Calculated properties

Mg2AgAuIn2Te6 (space group P1) by DFT-PBEsol -> unit cell volume (Z = 1) 396.4 Å³
B1-MoN by GAM -> unit cell volume (Z = 4) 81.88 Å³, volume per atom 10.23 Å³
HfTi2VO8 (space group C222) by DFT (r2SCAN) -> cell volume V 285.6 Å³, number of atoms in the cell 24
Au5GaBi (space group P4/mmm, #123) by DFT (r2SCAN) -> unit-cell volume 141.8 Å³, number of atoms in the cell 7
Zn6SnPbO2 (space group Fm-3m, #225) by DFT-PBE -> cell volume (Z = 4) 672.0 Å³
Hf2CrAl (space group P4/mmm) by DFT (r2SCAN) -> conventional cell volume (Z = 1) 70.64 Å³
Sc5Sb4Te (space group I4/mmm) by DFT (r2SCAN) -> cell volume 510.7 Å³, number of atoms in the cell 20
Cs2AgBiCl6 (space group I4/mmm, #139) by PET-MAD-S 1.6+D3(BJ) (machine-learned potential) -> conventional cell volume (20 atoms) 621.0 Å³, volume per atom 31.05 Å³
Na4Sb3Br3 (space group Cm, #8) by DFT-PBEsol -> cell volume V (20 atoms) 599.9 Å³
Ba2TaO4 (space group I4/mmm, #139) by DFT (r2SCAN) -> volume of the conventional unit cell (14 atoms) 224.1 Å³, volume per atom 16.01 Å³
anatase HfO2 by DFT-PBE -> conventional cell volume 172.4 Å³, number of atoms in the cell 12
Fe3Co2PtNi6 (space group Pm, #6) by MACE-MPA-0 (machine-learned potential) -> volume of the unit cell 140.0 Å³, number of atoms in the cell 12, volume per atom 11.67 Å³
MgCoCuZn2As3 (space group C2/m) by r2SCAN+rVV10 -> volume of the unit cell (Z = 4) 526.1 Å³, volume per atom 16.44 Å³
SrPb2 (space group P-3m1, #164) by HSE12s -> unit cell volume (Z = 1) 105.4 Å³, volume per atom 35.15 Å³
LaLuSe3 (space group Pnma, #62) by HSEsol -> cell volume V 533.7 Å³, number of atoms in the cell 20
MgZnGa (space group Pnma, #62) by DFT (r2SCAN) -> unit cell volume 209.3 Å³, number of formula units Z 4
CaTi2Pt2 (space group I4/mmm, #139) by DFT-PBEsol -> cell volume V 196.8 Å³, number of formula units Z 2, volume per atom 19.68 Å³
HfWSi2 (space group P4/mmm, #123) by DFT-PBE -> volume of the unit cell 63.90 Å³, number of formula units Z 1, volume per atom 15.98 Å³
La2MgPt2 (space group P4/mbm, #127) by DFT (r2SCAN) -> volume of the unit cell 247.9 Å³, number of atoms in the cell 10, volume per atom 24.79 Å³
eta-AuSn4 (space group Ccce) by DFT (r2SCAN) -> unit cell volume (20 atoms) 510.7 Å³, volume per atom 25.54 Å³
KNa2PO4 (space group I-42m, #121) by DFT (r2SCAN) -> unit-cell volume 220.2 Å³, number of atoms in the cell 16, volume per atom 13.76 Å³
arsenopyrite-type FeAsTe by HSEsol -> cell volume V (Z = 4) 204.9 Å³
Mg2HgZnSe4 (space group I-4) by hybrid DFT (HSE06) -> unit cell volume 419.4 Å³, number of formula units Z 2
ScMoO4 (space group Pbcn) by r2SCAN+U -> unit-cell volume (24 atoms) 277.0 Å³
Rb2GaAlO4 (space group I-4, #82) by TM -> volume of the unit cell (16 atoms) 252.6 Å³
C14 ZrAl2 by BLYP -> unit-cell volume 219.0 Å³, number of formula units Z 4
Tl2Cu3(SeO3)4 (space group P-1, #2) by r2SCAN+U -> unit-cell volume 325.1 Å³, number of formula units Z 1
ZrW2Mo5 (space group I4/mmm, #139) by DFT (r2SCAN) -> unit-cell volume 260.4 Å³, number of formula units Z 2
ScGaS2 (space group R-3m) by HSE06+D3 -> unit cell volume (hexagonal axes, 12 atoms) 240.2 Å³
EuDy2Ta2WN6 (space group Cmcm, #63) by DFT (r2SCAN) -> volume of the unit cell (48 atoms) 578.9 Å³
TiSe2 (space group R3m, #160) by GFN1-xTB (tight binding) (remark: doubtful: it relaxed to a cell whose proportions differ from the given one's by over 8%) -> unit cell volume (hexagonal axes, 9 atoms) 172.7 Å³
Rb2Ca2Si3O9 (space group Pc, #7) by DFT (r2SCAN) -> conventional cell volume 517.4 Å³, number of formula units Z 2, volume per atom 16.17 Å³